First-principles data

Q: What does r2SCAN+rVV10 and r2SCAN give for SnInAgTe4 [I-4] (remark: signs depend on the cell's orientation)?
A: The piezo constant e14 is 0.12 C/m², the piezo constant e15 is 0.12 C/m², the piezo constant e31 is 0.10 C/m² and the piezo constant e36 is 0.16 C/m².